According to r2SCAN+rVV10, PdAl2Cl8 in P21/c has a B_0 of 11 GPa.
According to r2SCAN+U, La2Mo2O7 in Pnnm has a shear elastic modulus of 67.5 GPa, a modulus of elasticity in tension of 174 GPa, a ν of 0.29, a crystallographic density D_x of 6.56 g/cc, an incompressibility K of 129 GPa and a universal anisotropy factor A_U of 0.90.
According to r2SCAN+rVV10, Sr2Ag4SnBi3 in P-4m2 has a ⟨V_Bader⟩(Sr) of 21.6 Å^3, a ⟨V_Bader⟩(Ag) of 24.3 Å^3, a ⟨V_Bader⟩(Sn) of 29.3 Å^3 and a ⟨V_Bader⟩(Bi) of 33.7 Å^3.
At the r2SCAN level, Ca1 O4 Sr3 in Pm-3m shows a r2SCAN-calculated gap in the absence of spin-orbit effects of 3.82 eV.
At the r2SCAN level, Au3 Ba2 Cu1 Ge4 in P-4m2 shows a ⟨V_Bader⟩(Ba) of 24.9 Å^3, a ⟨V_Bader⟩(Cu) of 16.7 Å^3, a ⟨V_Bader⟩(Au) of 25.2 Å^3 and a ⟨V_Bader⟩(Ge) of 19.8 Å^3.
At the r2SCAN level, Sr2ZnWO6 in P21/c shows a ratio of bulk modulus to shear modulus of 2.47, a compressional wave velocity of 5.79 km s⁻¹, a transverse sound velocity of 2.97 km s⁻¹, an average sound velocity of 3.32 km s⁻¹, a θ_D of 427 K and a κ_min of 1.2 W/(m K).
At the r2SCAN level, Cr5 Mg1 S8 in I-4m2 (T/K = 600) shows a lattice thermal conductivity of 5.6 W/(m K), an isotopically pure κ_ph of 5.6 W/(m K), a lattice thermal conductivity at a crystallite size of 100 nm of 3.6 W/(m K), a lattice component of thermal diffusivity of 2.6 mm²/s, a volumetric heat capacity at constant volume of 2.17 MJ/(m³ K) and a C_v-weighted anharmonic phonon linewidth as % of frequency of 1.5.
At the r2SCAN with HSE06 band edges level, a Ni2Si/BeTe(001) Schottky junction (remark: this method failed a lab check: a barrier's change between two contacts on one III–V crystal; this method failed a lab check: a barrier's change between two nitrides or other such compounds on Si or Ge) shows an electron Schottky barrier of 2.20 eV and a hole Schottky barrier of 0.212 eV.
At the r2SCAN level, B1 Mg1 Ni1 Rh2 in P4/mmm shows a d_NN(Ni–B) of 1.92 Å, a d_NN(Rh–B) of 2.04 Å and a d_NN(Mg–Rh) of 2.80 Å.
According to r2SCAN+rVV10, RbAgCeBr6 in P-31c has a density of states effective mass for electrons of 37 m_e, an effective density of states in the conduction band at 300 K of 5.6e+21 per cm³, a CB1–CB2 separation of 0.00 eV, an effective mass (holes) of 17 m_e, a DOS effective mass m*_DOS (holes) of 16 m_e and a valence band effective density of states N_v at 300 K of 1.6e+21 per cm³.
At the r2SCAN with HSE06 band edges level, Mg incorporated on the La sublattice in Ga1 La3 O6 in Cmc2_1 (8b site (0.19, 0.39, 0.04)) (remark: further charges may be stable) shows an emission bandwidth at 300 K for electron capture by a center of charge 0 of 0.78 eV.
At the PBEsol level, CdHgZn3Te5 in R3m shows an electron effective mass of 0.04 m_e.
At the r2SCAN+rVV10 level, I3 O1 Pa1 in C2/m shows a convex hull distance ΔE_hull of 0.0 meV atom⁻¹, a cohesive energy (E_coh) of 4.71 eV/atom, a crystallographic density D_x of 5.99 g/cc and an energy of formation including the spin-orbit interaction of -1.909 eV/atom.
At the r2SCAN+U level, As4 Ba2 Fe2 O11 in I4/mcm shows a spacing between the uppermost valence band and the next one of like spin of 0.00 eV.
At the r2SCAN level, the Mössbauer hyperfine parameters of 193Ir in Al3 Au2 Ir1 Zr3 in P-62m shows an Ir Mössbauer isomer shift with respect to iridium metal of 1.37 mm/s.
At the r2SCAN level, Ba2ZnHfS5 in Cmc21 shows a powder SHG coefficient of 2.08 pm/V, a largest second-harmonic generation d coefficient for all-parallel polarisations of 3.19 pm/V and a Miller's ratio of 0.020 pm/V.
According to r2SCAN shifted to the HSE06 gap, In1 K1 O7 P2 in P2_1/c has a RI at 589 nm (32° from the c axis) of 1.58, a refractive index at 589 nm in a direction 49° from the a axis of 1.59 and an index of refraction for b-polarized light (589 nm) of 1.59.
At the r2SCAN level, Al2 C3 V5 in R-3m shows a 400–700 nm absorption cross section per volume of a sphere in water in the small-particle limit of 11 μm²/μm³ and a 700–1350 nm absorption cross section per volume of a sphere in water in the small-particle limit of 5.6 μm²/μm³.
According to HSE06, Br8 Co1 Li6 in Fm-3m has a calculated E_g of 3.83 eV.
At the r2SCAN level, B2 Co1 Ni1 Y1 in I-4m2 shows a colour parameter L* of 73, a redness (a*) of 5, a CIELAB yellow-blue coordinate b* of 0.00 and a C* of 5.
According to r2SCAN+D3, a-Se34.8Ge29As24S12.2 (remark: a learned potential made the glass) has a formation energy of -0.102 eV/atom.
At the PBEsol level, VFeRh14 in P4/mmm shows a DOS within ~0.4 eV of E_F of 1.196 states/eV per atom, a spin polarization near E_F of 3.63 % and a largest single-site spin moment (m_max) of 2.811 μB.
At the r2SCAN level, Mn2 S4 Sn1 in P2/m shows an atomic volume of 20.4 A^3/atom.
At the SCAN+rVV10 level, anatase-type SnO2 shows a calculated direct band gap of 2.677 eV. In experiments on SnO2 (P42/mnm), the band gap is 3.6 eV (bulk).
According to r2SCAN+U, Ba4YMn3O12 in R-3m (at 600 K) has an intragranular κ_lat along the a axis (grain size 100 nm) of 1.1 W/(m K), a single-grain lattice thermal conductivity κ_l (b axis, 100 nm grain) of 1.1 W/(m K) and a single-grain lattice thermal conductivity κ_l (c axis, 100 nm grain) of 1.3 W/(m K).
According to r2SCAN, dilute-limit Co incorporation in CrSi2-type NbGe2 (remark: it replaces Ge) has a solution energy at the solubility limit of 1.44 eV, a misfit volume ΔV of -1.9 Å³ per solute atom and a magnetic moment of the solute atom of 1.8 μB.
According to r2SCAN+U+rVV10, Cs2CrCl5 in P4/mmm has a spacing between the uppermost valence band and the next one of like spin of 0.00 eV.
According to MACE-MPA-0 (machine-learned potential), Co3 Pt2 in R-3m has a softest optical mode frequency at q = 0 (negative if unstable) of 55.07 cm-1.
According to SevenNet-l3i5 (machine-learned potential), Nb1 Pd8 in I4/mmm (remark: without LO-TO splitting) has a highest Γ-point phonon frequency of 193 cm-1.
At the r2SCAN+U level, Ag2 Cl9 Rb3 U1 in C2/m shows an on-site magnetic moment m_U of 1.90 μB.
At the r2SCAN level, Ge3 La1 Mn1 in P6_3/mmc shows a magnetization M of 0.62 μB per atom.
According to r2SCAN shifted to the HSE06 gap + SOC, Au1 Fr1 Po2 in P4/mbm has a calculated absorption edge offset above E_g of 0.75 eV, an absorption threshold for vertical transitions at α = 10 μm⁻¹ of 1.15 eV, a linear absorption coefficient (direct transitions, 589 nm) of 43 per μm and an ideal solar conversion efficiency of a 0.5 micron thick PV cell without phonon-assisted absorption of 2.4 %.